{"compound": "Sr3AuGa3Ge2", "space_group": "P-62m", "method": "r2SCAN meta-GGA", "remark": "metallic, and in good metals electrons carry most of the heat", "bulk over shear modulus": 1.65, "longitudinal sound speed [km/s]": 3.89, "transverse sound speed [km/s]": 2.25, "mean sound speed [km/s]": 2.50, "Debye temperature [K]": 260, "minimum lattice thermal conductivity [W/(m K)]": 0.57}
{"compound": "magnesium cobalt chromium sulfide (Mg2CoCr3S8)", "space_group": "R-3m", "method": "r2SCAN meta-GGA", "electron effective mass [electron masses]": 0.72}
{"compound": "CsRbKBi intermetallic", "space_group": "F-43m", "method": "PET-MAD-S 1.6+D3(BJ) (machine-learned potential)", "lowest optical phonon at the zone centre (negative if imaginary) [cm⁻¹]": 49.26}
{"compound": "Sc6P2Te3S", "space_group": "C2/m", "method": "r2SCAN meta-GGA", "nearest neighbours (Sc–P) [Å]": 2.59, "nearest neighbours (Sc–S) [Å]": 2.63, "nearest neighbours (Sc–Te) [Å]": 2.97}
{"compound": "AgBrCl", "space_group": "P21/m", "method": "rVV10", "lowest optical phonon at the zone centre (negative if imaginary) [cm⁻¹]": 29.84}
{"compound": "monolayer MoS2 supported on Y (10-10)", "method": "r2SCAN+rVV10", "unrelaxed work of separation [J/m²]": 2.342, "spacing [Å]": 1.934, "work function of the contact [eV]": 3.494, "change of vacuum level on adding the sheet [eV]": 1.336}
{"compound": "CaGd2S2F4", "space_group": "I4/mmm", "method": "HSE06 hybrid DFT", "calculated band gap [eV]": 2.63}
{"compound": "LuSi/CdS (000-1) contact", "method": "r2SCAN meta-GGA", "interface energy [J/m²]": -2.09}
{"compound": "WNi7 intermetallic", "space_group": "Fm-3m", "method": "OFR2", "density of states within about 0.2 eV of the Fermi level [states/eV per atom]": 0.969, "spin polarisation near the Fermi level [%]": -35.24}
{"compound": "lithium barium cadmium germanide (Li2BaCd2Ge2)", "space_group": "R-3m", "method": "r2SCAN + SOC", "remark": "The undoped crystal's own electrons and holes change the coefficient by 10 μV/K or more up to 10²¹ per cm³ at 300 K, up to 10²¹ at 600 K and up to 10²¹ at 900 K, and the second set's often at heavier doping and lower temperature too. Those values, of which some even have their sign reversed, hang on the overlap, and on giving electrons and holes the same relaxation time. r2SCAN can close a real gap. HSE06 gives these bands no gap", "undoped conductivity over relaxation time (a, 300 K) [×10¹⁸ per Ω m s]": 170, "undoped conductivity over relaxation time (a, 600 K) [×10¹⁸ per Ω m s]": 170, "undoped conductivity over relaxation time (a, 900 K) [×10¹⁸ per Ω m s]": 170, "undoped conductivity over relaxation time (c, 300 K) [×10¹⁸ per Ω m s]": 91, "undoped conductivity over relaxation time (c, 600 K) [×10¹⁸ per Ω m s]": 91, "undoped conductivity over relaxation time (c, 900 K) [×10¹⁸ per Ω m s]": 92}
{"compound": "Bi3SbO7", "space_group": "P-1", "method": "r2SCAN meta-GGA", "shear modulus [GPa]": 45.4, "Young's modulus [GPa]": 115, "Poisson ratio": 0.27, "density [g/cm³]": 8.65, "hydrostatic bulk modulus [GPa]": 75.6, "universal anisotropy index": 1.5}
{"compound": "tantalum iridium selenide (TaIrSe4)", "space_group": "Pmn21", "system": "Ir-193 Mossbauer data", "method": "r2SCAN+rVV10", "mean isomer shift against Ir metal [mm/s]": -0.53}